Q: What does DFT-r2SCAN give for Rb2Ca(CO3)2 (R-3m)?
A: The quadrupole coupling size (O) is 7.72 MHz and the highest NQR line (O) is 2.04 MHz.

Q: What does r²SCAN with HSE06 band edges give for F vacancy in tetragonal LaOF (P4/nmm) (remark: further charges may be stable)?
A: The transition level above valence band (+1/0) is 4.20 eV, the transition level below conduction band (+1/0) is 2.16 eV, the transition level above valence band (0/-1) is 5.33 eV and the transition level below conduction band (0/-1) is 1.03 eV.

Task: estimate the DFT-r2SCAN result for tetragonal Mo5V4Zr (P4/mmm).
Answer: mean Bader charge (Zr) 0.98 e, mean Bader charge (V) 0.64 e and mean Bader charge (Mo) -0.71 e

Task: estimate the DFT-PBEsol result for Zn3CdBi2P2N8 (P1).
Answer: static dielectric constant 21.6